Simulation summary

At the r²SCAN level, K2PdO2 [Immm] shows a wavenumber of the lowest-lying optical phonon at the Brillouin zone centre (negative if imaginary) of 102.9 cm-1.
According to r²SCAN, Cs$_2$SN$_2$ [R$\bar{3}$m] has a wavenumber of the lowest-lying optical phonon at the Brillouin zone centre (negative if imaginary) of 63.59 cm-1.
At the a dielectric-dependent hybrid+SOC level, a SrHfO$_3$/KTa$_{0.25}$Nb$_{0.75}$O$_3$ heterostructure, pseudomorphic on Ba$_{0.5}$Ca$_{0.5}$HfO$_3$(001) shows a VBM of SrHfO$_3$ relative to KTa$_{0.25}$Nb$_{0.75}$O$_3$ of -0.675 eV, a calculated bandgap of SrHfO$_3$ of 6.433 eV and a calculated bandgap of KTa$_{0.25}$Nb$_{0.75}$O$_3$ of 2.853 eV.
At the r²SCAN+rVV10 level, C$_6$H$_2$N$_{10}$O$_{10}$ [P2$_1$/c] shows an electron DOS effective mass of 12 m_0, an effective density of states in the conduction band at 300 K of 1e+21 cm^-3, an energy of the next conduction band above the lowest one of 0.00 eV, a hole effective mass of 27 m_0, a valence-band density-of-states effective mass of 18 m_0 and an effective density of states for holes at T = 300 K of 1.9e+21 cm^-3.